DFT results

When Sm3Ru2Ge4 in C2/m is calculated with DFT (r2SCAN), the superconducting gap parameter Δ without local 4f moments is 0.056 meV, the London penetration depth in the absence of 4f moments is 85 nm, the SC coherence length (4f electrons treated as nonmagnetic) is 1000 nm, the phonon-enhanced Sommerfeld coefficient is 12 mJ/(K² mol of formula units), the N_↑(EF) + N_↓(EF) is 0.41 per eV per atom and the ħΩ_p is 2.8 eV.